Computed values

crystal  space group  system  method  remark  result
K2SrUSe4  P2/m  -  r2SCAN+rVV10  -  depth of the opposite-spin VBM below the overall VBM 1.08 eV; spin splitting between the conduction band edges 0.96 eV
NaLiBa2H6  Fm-3m  -  r2SCAN  -  average Bader volume per Na atom 8.1 Å³; average Bader volume per Li atom 3.4 Å³; average Bader volume per Ba atom 26.9 Å³; average Bader volume per H atom 12.3 Å³
CsOH·2H2O  Pca2_1  Li interstitial, at the allowed chemical potentials that minimize its formation energy  r2SCAN with HSE06 band edges  further charges may be stable  defect formation energy at the valence band maximum (q = +1) -2.29 eV; defect formation energy at the valence band maximum (q = 0) 2.53 eV
C3H11AlOSi  C2/c  electron transport  r2SCAN + spin-orbit coupling  -  Seebeck coefficient at 300 K and a carrier concentration of 1e+18 cm⁻³ -505 μV K⁻¹; Seebeck coefficient at 300 K and a carrier concentration of 1e+19 cm⁻³ -309 μV K⁻¹; Seebeck coefficient at 300 K and a carrier concentration of 1e+20 cm⁻³ -135 μV K⁻¹; Seebeck coefficient at 300 K and a carrier concentration of 1e+21 cm⁻³ -26 μV K⁻¹